Simulation summary

When La1 S6 Sc3 [No. 11] is calculated with r2SCAN with spin–orbit coupling (remark: The undoped crystal's own electrons and holes change the coefficient by 10 μV/K or more up to 10¹⁸ per cm³ at 900 K, and the second set's often at heavier doping and lower temperature too. Those values hang on the gap, and on giving electrons and holes the same relaxation time. r2SCAN usually makes a gap too narrow. HSE06 gives these bands a gap of 1.45 eV), the intrinsic σ/τ along the most conductive axis at 600 K is 0.00045 ×10¹⁸ per Ω m s, the intrinsic σ/τ along the most conductive axis at 900 K is 0.017 ×10¹⁸ per Ω m s, the electrical conductivity divided by relaxation time (undoped, second-best conducting axis, 600 K) is 0.00041 ×10¹⁸ per Ω m s, the electrical conductivity divided by relaxation time (undoped, second-best conducting axis, 900 K) is 0.016 ×10¹⁸ per Ω m s, the lowest principal conductivity over scattering time at 600 K without doping is 0.00021 ×10¹⁸ per Ω m s and the lowest principal conductivity over scattering time at 900 K without doping is 0.0075 ×10¹⁸ per Ω m s.
We ran HSE06 with spin–orbit coupling on Bi1 Ga1 Hf2 Ni2 [No. 122] and found that its intrinsic σ/τ at room temperature is 0.00067 ×10¹⁸ per Ω m s, its intrinsic σ/τ at 600 K is 0.13 ×10¹⁸ per Ω m s and its intrinsic σ/τ at 900 K is 1.0 ×10¹⁸ per Ω m s.
We ran HSE06 with spin–orbit coupling on Hg1 Se2 Zn1 [No. 33] and found that its intrinsic σ/τ along the a axis at 600 K is 0.00027 ×10¹⁸ per Ω m s, its intrinsic σ/τ along the a axis at 900 K is 0.011 ×10¹⁸ per Ω m s, its undoped electrical conductivity over relaxation time along the b axis at 900 K is 0.012 ×10¹⁸ per Ω m s, its undoped conductivity σ along lattice vector c divided by scattering time τ at 600 K is 0.00030 ×10¹⁸ per Ω m s and its undoped conductivity σ along lattice vector c divided by scattering time τ at 900 K is 0.013 ×10¹⁸ per Ω m s.
We ran r2SCAN with spin–orbit coupling on Pb2Se5 [P1] (remark: The undoped crystal's own electrons and holes change the coefficient by 10 μV/K or more up to 10¹⁸ per cm³ at 300 K, up to 10¹⁹ at 600 K and up to 10²⁰ at 900 K, and the second set's often at heavier doping and lower temperature too. Those values, of which some even have their sign reversed, hang on the gap, and on giving electrons and holes the same relaxation time. r2SCAN usually makes a gap too narrow. HSE06 gives these bands a gap of 0.59 eV) and found that its intrinsic σ/τ at room temperature is 0.027 ×10¹⁸ per Ω m s, its intrinsic σ/τ at 600 K is 0.84 ×10¹⁸ per Ω m s and its intrinsic σ/τ at 900 K is 3.5 ×10¹⁸ per Ω m s.
When O8 Pb2 Ti3 [No. 12] is calculated with r2SCAN with spin–orbit coupling, the intrinsic σ/τ at 900 K is 7e-05 ×10¹⁸ per Ω m s.
When Cd5Te4Se [P3m1] is calculated with HSE06 with spin–orbit coupling, the intrinsic σ/τ at 600 K is 0.00034 ×10¹⁸ per Ω m s and the intrinsic σ/τ at 900 K is 0.010 ×10¹⁸ per Ω m s.
We ran r2SCAN with spin–orbit coupling on weberite-type Ag2Te2O7 (remark: The undoped crystal's own electrons and holes change the coefficient by 10 μV/K or more up to 10²¹ per cm³ at 300 K, up to 10²¹ at 600 K and up to 10²¹ at 900 K, and the second set's often at heavier doping and lower temperature too. Those values, of which some even have their sign reversed, hang on the overlap, and on giving electrons and holes the same relaxation time. r2SCAN can close a real gap. HSE06 gives these bands a gap of 0.65 eV; The holes are so heavy that they may hop rather than move in bands, which the calculation assumes) and found that its intrinsic σ/τ along the a axis at room temperature is 5.1 ×10¹⁸ per Ω m s, its intrinsic σ/τ along the a axis at 600 K is 12 ×10¹⁸ per Ω m s, its intrinsic σ/τ along the a axis at 900 K is 18 ×10¹⁸ per Ω m s, its undoped electrical conductivity over relaxation time along the b axis at room temperature is 7.3 ×10¹⁸ per Ω m s, its undoped electrical conductivity over relaxation time along the b axis at 600 K is 15 ×10¹⁸ per Ω m s and its undoped electrical conductivity over relaxation time along the b axis at 900 K is 23 ×10¹⁸ per Ω m s.
When Cd4 Hg1 O5 [No. 12] is calculated with r2SCAN with spin–orbit coupling (remark: The undoped crystal's own electrons and holes change the coefficient by 10 μV/K or more up to 10²¹ per cm³ at 300 K, up to 10²¹ at 600 K and up to 10²¹ at 900 K, and the second set's often at heavier doping and lower temperature too. Those values hang on the overlap, and on giving electrons and holes the same relaxation time. r2SCAN can close a real gap), the intrinsic σ/τ along the most conductive axis at room temperature is 19 ×10¹⁸ per Ω m s, the intrinsic σ/τ along the most conductive axis at 600 K is 23 ×10¹⁸ per Ω m s, the intrinsic σ/τ along the most conductive axis at 900 K is 27 ×10¹⁸ per Ω m s, the electrical conductivity divided by relaxation time (undoped, second-best conducting axis, 300 K) is 18 ×10¹⁸ per Ω m s, the electrical conductivity divided by relaxation time (undoped, second-best conducting axis, 600 K) is 22 ×10¹⁸ per Ω m s and the electrical conductivity divided by relaxation time (undoped, second-best conducting axis, 900 K) is 27 ×10¹⁸ per Ω m s.
We ran r2SCAN with spin–orbit coupling on CaPt3O6 [Cmmm] (remark: The undoped crystal's own electrons and holes change the coefficient by 10 μV/K or more up to 10¹⁸ per cm³ at 300 K, up to 10²⁰ at 600 K and up to 10²⁰ at 900 K, and the second set's often at heavier doping and lower temperature too. Those values hang on the gap, and on giving electrons and holes the same relaxation time. r2SCAN usually makes a gap too narrow. HSE06 gives these bands a gap of 1.02 eV) and found that its intrinsic σ/τ along the a axis at room temperature is 0.017 ×10¹⁸ per Ω m s, its intrinsic σ/τ along the a axis at 600 K is 0.39 ×10¹⁸ per Ω m s, its intrinsic σ/τ along the a axis at 900 K is 1.1 ×10¹⁸ per Ω m s, its undoped electrical conductivity over relaxation time along the b axis at room temperature is 0.011 ×10¹⁸ per Ω m s, its undoped electrical conductivity over relaxation time along the b axis at 600 K is 0.34 ×10¹⁸ per Ω m s and its undoped electrical conductivity over relaxation time along the b axis at 900 K is 1.3 ×10¹⁸ per Ω m s.
When As1 Cd1 Ge1 P1 Sn1 [No. 1] is calculated with r2SCAN with spin–orbit coupling (remark: The undoped crystal's own electrons and holes change the coefficient by 10 μV/K or more up to 10²⁰ per cm³ at 300 K, up to 10²⁰ at 600 K and up to 10²⁰ at 900 K, and the second set's often at heavier doping and lower temperature too. Those values, of which some even have their sign reversed, hang on the overlap, and on giving electrons and holes the same relaxation time. r2SCAN can close a real gap. HSE06 gives these bands a gap of 0.04 eV), the intrinsic σ/τ along the most conductive axis at room temperature is 9.7 ×10¹⁸ per Ω m s, the intrinsic σ/τ along the most conductive axis at 600 K is 13 ×10¹⁸ per Ω m s, the intrinsic σ/τ along the most conductive axis at 900 K is 18 ×10¹⁸ per Ω m s, the electrical conductivity divided by relaxation time (undoped, second-best conducting axis, 300 K) is 6.3 ×10¹⁸ per Ω m s, the electrical conductivity divided by relaxation time (undoped, second-best conducting axis, 600 K) is 9.4 ×10¹⁸ per Ω m s and the electrical conductivity divided by relaxation time (undoped, second-best conducting axis, 900 K) is 14 ×10¹⁸ per Ω m s.
When beta-GaSe is calculated with r2SCAN with spin–orbit coupling, the intrinsic σ/τ at 900 K is 0.0010 ×10¹⁸ per Ω m s.
We ran r2SCAN with spin–orbit coupling on Zn2Sn2Sb3As [C2] (remark: The undoped crystal's own electrons and holes change the coefficient by 10 μV/K or more up to 10¹⁸ per cm³ at 300 K, up to 10¹⁹ at 600 K and up to 10²⁰ at 900 K, and the second set's often at heavier doping and lower temperature too. Those values, of which some even have their sign reversed, hang on the gap, and on giving electrons and holes the same relaxation time. r2SCAN usually makes a gap too narrow. HSE06 gives these bands a gap of 0.35 eV) and found that its intrinsic σ/τ along the most conductive axis at room temperature is 0.26 ×10¹⁸ per Ω m s, its intrinsic σ/τ along the most conductive axis at 600 K is 1.4 ×10¹⁸ per Ω m s, its intrinsic σ/τ along the most conductive axis at 900 K is 3.5 ×10¹⁸ per Ω m s and its electrical conductivity divided by relaxation time (undoped, second-best conducting axis, 900 K) is 2.8 ×10¹⁸ per Ω m s.
We ran HSE06 with spin–orbit coupling on CuScSeS [C2/m] and found that its intrinsic σ/τ at 900 K is 0.00036 ×10¹⁸ per Ω m s.
When Ru3 Sb2 Zr2 [No. 160] is calculated with r2SCAN with spin–orbit coupling (remark: The undoped crystal's own electrons and holes change the coefficient by 10 μV/K or more up to 10¹⁸ per cm³ at 600 K and up to 10¹⁹ at 900 K, and the second set's often at heavier doping and lower temperature too. Those values hang on the gap, and on giving electrons and holes the same relaxation time. HSE06 gives these bands a gap of 1.15 eV), the intrinsic σ/τ along the a axis at 600 K is 0.020 ×10¹⁸ per Ω m s, the intrinsic σ/τ along the a axis at 900 K is 0.38 ×10¹⁸ per Ω m s, the undoped conductivity σ along lattice vector c divided by scattering time τ at 600 K is 0.016 ×10¹⁸ per Ω m s and the undoped conductivity σ along lattice vector c divided by scattering time τ at 900 K is 0.29 ×10¹⁸ per Ω m s.
We ran r2SCAN with spin–orbit coupling on Al2 Cu2 S1 Se3 [No. 5] and found that its intrinsic σ/τ along the most conductive axis at 900 K is 0.00021 ×10¹⁸ per Ω m s, its electrical conductivity divided by relaxation time (undoped, second-best conducting axis, 900 K) is 0.00020 ×10¹⁸ per Ω m s and its lowest principal conductivity over scattering time at 900 K without doping is 0.00020 ×10¹⁸ per Ω m s.
When Ba2 Bi2 O2 Se3 [No. 12] is calculated with HSE06 with spin–orbit coupling, the intrinsic σ/τ at 900 K is 0.0019 ×10¹⁸ per Ω m s.
When Ag2 As1 Ba2 P1 [No. 187] is calculated with r2SCAN with spin–orbit coupling (remark: The undoped crystal's own electrons and holes change the coefficient by 10 μV/K or more up to 10¹⁸ per cm³ at 600 K and up to 10¹⁹ at 900 K, and the second set's often at heavier doping and lower temperature too. Those values hang on the gap, and on giving electrons and holes the same relaxation time. r2SCAN usually makes a gap too narrow. HSE06 gives these bands a gap of 0.74 eV), the intrinsic σ/τ along the a axis at room temperature is 0.00051 ×10¹⁸ per Ω m s, the intrinsic σ/τ along the a axis at 600 K is 0.14 ×10¹⁸ per Ω m s, the intrinsic σ/τ along the a axis at 900 K is 1.2 ×10¹⁸ per Ω m s, the undoped conductivity σ along lattice vector c divided by scattering time τ at room temperature is 0.00012 ×10¹⁸ per Ω m s, the undoped conductivity σ along lattice vector c divided by scattering time τ at 600 K is 0.026 ×10¹⁸ per Ω m s and the undoped conductivity σ along lattice vector c divided by scattering time τ at 900 K is 0.18 ×10¹⁸ per Ω m s.
When Be1 Cu2 Si1 Te4 [No. 121] is calculated with r2SCAN with spin–orbit coupling (remark: The undoped crystal's own electrons and holes change the coefficient by 10 μV/K or more up to 10¹⁸ per cm³ at 300 K, up to 10¹⁹ at 600 K and up to 10²⁰ at 900 K, and the second set's often at heavier doping and lower temperature too. Those values, of which some even have their sign reversed, hang on the gap, and on giving electrons and holes the same relaxation time. r2SCAN usually makes a gap too narrow. HSE06 gives these bands a gap of 0.64 eV), the intrinsic σ/τ at room temperature is 0.039 ×10¹⁸ per Ω m s, the intrinsic σ/τ at 600 K is 0.58 ×10¹⁸ per Ω m s and the intrinsic σ/τ at 900 K is 2.0 ×10¹⁸ per Ω m s.
We ran r2SCAN with spin–orbit coupling on Bi2GeS4 [R-3m] (remark: The undoped crystal's own electrons and holes change the coefficient by 10 μV/K or more up to 10¹⁸ per cm³ at 600 K and up to 10¹⁹ at 900 K, and the second set's often at heavier doping and lower temperature too. Those values hang on the gap, and on giving electrons and holes the same relaxation time. r2SCAN usually makes a gap too narrow. HSE06 gives these bands a gap of 0.73 eV) and found that its intrinsic σ/τ at room temperature is 0.00016 ×10¹⁸ per Ω m s, its intrinsic σ/τ at 600 K is 0.059 ×10¹⁸ per Ω m s and its intrinsic σ/τ at 900 K is 0.53 ×10¹⁸ per Ω m s.
We ran r2SCAN with spin–orbit coupling on Ag1 S1 Sb1 [No. 62] (remark: The undoped crystal's own electrons and holes change the coefficient by 10 μV/K or more up to 10¹⁸ per cm³ at 300 K, up to 10¹⁹ at 600 K and up to 10²⁰ at 900 K, and the second set's often at heavier doping and lower temperature too. Those values, of which some even have their sign reversed, hang on the gap, and on giving electrons and holes the same relaxation time. r2SCAN usually makes a gap too narrow) and found that its undoped conductivity σ along lattice vector c divided by scattering time τ at room temperature is 0.010 ×10¹⁸ per Ω m s, its undoped conductivity σ along lattice vector c divided by scattering time τ at 600 K is 0.33 ×10¹⁸ per Ω m s and its undoped conductivity σ along lattice vector c divided by scattering time τ at 900 K is 1.4 ×10¹⁸ per Ω m s.
When Al3 As1 Te3 [No. 8] is calculated with r2SCAN with spin–orbit coupling (remark: The undoped crystal's own electrons and holes change the coefficient by 10 μV/K or more up to 10¹⁹ per cm³ at 900 K, and the second set's often at heavier doping and lower temperature too. Those values hang on the gap, and on giving electrons and holes the same relaxation time. r2SCAN usually makes a gap too narrow. HSE06 gives these bands a gap of 1.13 eV), the intrinsic σ/τ at 600 K is 0.0034 ×10¹⁸ per Ω m s and the intrinsic σ/τ at 900 K is 0.089 ×10¹⁸ per Ω m s.
We ran HSE06 with spin–orbit coupling on As1 Ca1 Zn1 [No. 12] and found that its intrinsic σ/τ along the most conductive axis at 600 K is 0.0048 ×10¹⁸ per Ω m s, its intrinsic σ/τ along the most conductive axis at 900 K is 0.10 ×10¹⁸ per Ω m s, its electrical conductivity divided by relaxation time (undoped, second-best conducting axis, 600 K) is 0.0040 ×10¹⁸ per Ω m s, its electrical conductivity divided by relaxation time (undoped, second-best conducting axis, 900 K) is 0.083 ×10¹⁸ per Ω m s, its lowest principal conductivity over scattering time at 600 K without doping is 0.0016 ×10¹⁸ per Ω m s and its lowest principal conductivity over scattering time at 900 K without doping is 0.039 ×10¹⁸ per Ω m s.
We ran r2SCAN with spin–orbit coupling on O6 Rh1 Sb1 Sn1 [No. 102] (remark: The undoped crystal's own electrons and holes change the coefficient by 10 μV/K or more up to 10¹⁸ per cm³ at 900 K, and the second set's often at heavier doping and lower temperature too. Those values hang on the gap, and on giving electrons and holes the same relaxation time. r2SCAN usually makes a gap too narrow. HSE06 gives these bands a gap of 2.65 eV; The holes are so heavy that they may hop rather than move in bands, which the calculation assumes) and found that its intrinsic σ/τ at 900 K is 0.0066 ×10¹⁸ per Ω m s.
When Ba2 Bi1 Sb1 Zn1 [No. 36] is calculated with r2SCAN with spin–orbit coupling (remark: The undoped crystal's own electrons and holes change the coefficient by 10 μV/K or more up to 10¹⁸ per cm³ at 300 K, up to 10¹⁹ at 600 K and up to 10¹⁹ at 900 K, and the second set's often at heavier doping and lower temperature too. Those values, of which some even have their sign reversed, hang on the gap, and on giving electrons and holes the same relaxation time. r2SCAN usually makes a gap too narrow. HSE06 gives these bands a gap of 0.25 eV), the undoped conductivity σ along lattice vector c divided by scattering time τ at room temperature is 0.033 ×10¹⁸ per Ω m s, the undoped conductivity σ along lattice vector c divided by scattering time τ at 600 K is 0.33 ×10¹⁸ per Ω m s and the undoped conductivity σ along lattice vector c divided by scattering time τ at 900 K is 0.94 ×10¹⁸ per Ω m s.
We ran r2SCAN with spin–orbit coupling on rock-salt ScN [Fm-3m] (remark: The undoped crystal's own electrons and holes change the coefficient by 10 μV/K or more up to 10¹⁹ per cm³ at 600 K and up to 10²⁰ at 900 K, and the second set's often at heavier doping and lower temperature too. Those values, of which some even have their sign reversed, hang on the gap, and on giving electrons and holes the same relaxation time. r2SCAN usually makes a gap too narrow. HSE06 gives these bands a gap of 0.91 eV) and found that its intrinsic σ/τ at room temperature is 0.0064 ×10¹⁸ per Ω m s, its intrinsic σ/τ at 600 K is 0.41 ×10¹⁸ per Ω m s and its intrinsic σ/τ at 900 K is 2.1 ×10¹⁸ per Ω m s.
When AgCuHgGeS4 [I-4] is calculated with HSE06 with spin–orbit coupling, the intrinsic σ/τ at 600 K is 0.00023 ×10¹⁸ per Ω m s and the intrinsic σ/τ at 900 K is 0.013 ×10¹⁸ per Ω m s.
We ran r2SCAN with spin–orbit coupling on Al1 Cu2 In1 S4 [No. 121] (remark: The undoped crystal's own electrons and holes change the coefficient by 10 μV/K or more up to 10¹⁸ per cm³ at 900 K, and the second set's often at heavier doping and lower temperature too. Those values hang on the gap, and on giving electrons and holes the same relaxation time. r2SCAN usually makes a gap too narrow. HSE06 gives these bands a gap of 1.75 eV) and found that its intrinsic σ/τ along the a axis at 600 K is 0.0012 ×10¹⁸ per Ω m s, its intrinsic σ/τ along the a axis at 900 K is 0.042 ×10¹⁸ per Ω m s, its undoped conductivity σ along lattice vector c divided by scattering time τ at 600 K is 0.00094 ×10¹⁸ per Ω m s and its undoped conductivity σ along lattice vector c divided by scattering time τ at 900 K is 0.030 ×10¹⁸ per Ω m s.
When B1 Ba3 O3 Sb1 [No. 194] is calculated with r2SCAN with spin–orbit coupling, the intrinsic σ/τ along the a axis at 900 K is 7.2e-05 ×10¹⁸ per Ω m s.
When LiCaSb [Pnma] is calculated with r2SCAN with spin–orbit coupling (remark: The undoped crystal's own electrons and holes change the coefficient by 10 μV/K or more up to 10¹⁸ per cm³ at 900 K, and the second set's often at heavier doping and lower temperature too. Those values hang on the gap, and on giving electrons and holes the same relaxation time. r2SCAN usually makes a gap too narrow. HSE06 gives these bands a gap of 1.06 eV), the intrinsic σ/τ at 600 K is 0.0011 ×10¹⁸ per Ω m s and the intrinsic σ/τ at 900 K is 0.036 ×10¹⁸ per Ω m s.
When Ag1 Bi1 Te2 [No. 166] is calculated with HSE06 with spin–orbit coupling, the intrinsic σ/τ at room temperature is 0.28 ×10¹⁸ per Ω m s, the intrinsic σ/τ at 600 K is 4.3 ×10¹⁸ per Ω m s and the intrinsic σ/τ at 900 K is 14 ×10¹⁸ per Ω m s.
We ran r2SCAN with spin–orbit coupling on Ca4 S1 Sb2 [No. 122] and found that its intrinsic σ/τ along the a axis at 900 K is 0.0018 ×10¹⁸ per Ω m s and its undoped conductivity σ along lattice vector c divided by scattering time τ at 900 K is 0.0021 ×10¹⁸ per Ω m s.
When PdF4 [Fdd2] is calculated with r2SCAN with spin–orbit coupling (remark: The undoped crystal's own electrons and holes change the coefficient by 10 μV/K or more up to 10¹⁹ per cm³ at 900 K, and the second set's often at heavier doping and lower temperature too. Those values hang on the gap, and on giving electrons and holes the same relaxation time. r2SCAN usually makes a gap too narrow. HSE06 gives these bands a gap of 2.97 eV; The holes are so heavy that they may hop rather than move in bands, which the calculation assumes), the intrinsic σ/τ along the a axis at 600 K is 4.9e-05 ×10¹⁸ per Ω m s, the intrinsic σ/τ along the a axis at 900 K is 0.0048 ×10¹⁸ per Ω m s, the undoped electrical conductivity over relaxation time along the b axis at 600 K is 7.2e-05 ×10¹⁸ per Ω m s, the undoped electrical conductivity over relaxation time along the b axis at 900 K is 0.0068 ×10¹⁸ per Ω m s, the undoped conductivity σ along lattice vector c divided by scattering time τ at 600 K is 4.3e-05 ×10¹⁸ per Ω m s and the undoped conductivity σ along lattice vector c divided by scattering time τ at 900 K is 0.0036 ×10¹⁸ per Ω m s.